Computed values

rhombohedral CrHfN<sub>2</sub> (R-3m) by r2SCAN -> magnitude of the Hf quadrupole coupling constant 299 MHz, highest ν<sub>NQR</sub>(Hf) 64.2 MHz, main component V<sub>zz</sub> of the EFG tensor at N -0.17 ×10²¹ V/m², η<sub>Q</sub>(N) 0.00, magnitude of the N quadrupole coupling constant 0.085 MHz, highest ν<sub>NQR</sub>(N) 0.064 MHz
SrEuGeSe4 (Ama2) by r²SCAN+rVV10 -> magnitude of the Eu quadrupole coupling constant 305 MHz, highest ν<sub>NQR</sub>(Eu) 91.1 MHz, main component V<sub>zz</sub> of the EFG tensor at Ge 1.39 ×10²¹ V/m², η<sub>Q</sub>(Ge) 0.56, magnitude of the Ge quadrupole coupling constant 6.61 MHz, highest ν<sub>NQR</sub>(Ge) 1.07 MHz
monoclinic Rb<sub>2</sub>PaI<sub>4</sub>Br<sub>2</sub> (C2/m) by r²SCAN+rVV10 -> magnitude of the I quadrupole coupling constant 112 MHz, highest ν<sub>NQR</sub>(I) 30.2 MHz, main component V<sub>zz</sub> of the EFG tensor at Br 3.55 ×10²¹ V/m², η<sub>Q</sub>(Br) 0.50, magnitude of the Br quadrupole coupling constant 26.5 MHz, highest ν<sub>NQR</sub>(Br) 13.8 MHz
tetragonal Mg<sub>2</sub>CrRh<sub>5</sub>B<sub>2</sub> (P4/mbm) by r2SCAN -> magnitude of the Cr quadrupole coupling constant 8.90 MHz, highest ν<sub>NQR</sub>(Cr) 4.45 MHz, main component V<sub>zz</sub> of the EFG tensor at B 0.29 ×10²¹ V/m², η<sub>Q</sub>(B) 0.61, magnitude of the B quadrupole coupling constant 0.282 MHz, highest ν<sub>NQR</sub>(B) 0.149 MHz
monoclinic BaLaBi<sub>2</sub>Se<sub>6</sub> (P2<sub>1</sub>/c) by r²SCAN+rVV10 -> magnitude of the La quadrupole coupling constant 21.9 MHz, highest ν<sub>NQR</sub>(La) 4.23 MHz
tetragonal Sr<sub>2</sub>Eu<sub>2</sub>Bi<sub>2</sub>O (I4/mmm) by r²SCAN+rVV10 -> magnitude of the Eu quadrupole coupling constant 486 MHz, highest ν<sub>NQR</sub>(Eu) 145 MHz, main component V<sub>zz</sub> of the EFG tensor at Bi -6.01 ×10²¹ V/m², η<sub>Q</sub>(Bi) 0.00, magnitude of the Bi quadrupole coupling constant 61.3 MHz, highest ν<sub>NQR</sub>(Bi) 10.2 MHz
rhombohedral CaMgZn<sub>17</sub> (R3m) by r2SCAN -> magnitude of the Mg quadrupole coupling constant 1.38 MHz, highest ν<sub>NQR</sub>(Mg) 0.414 MHz
tetragonal Nb<sub>2</sub>CoIr<sub>9</sub> (P4/mmm) by r2SCAN -> magnitude of the Co quadrupole coupling constant 51.1 MHz, highest ν<sub>NQR</sub>(Co) 10.9 MHz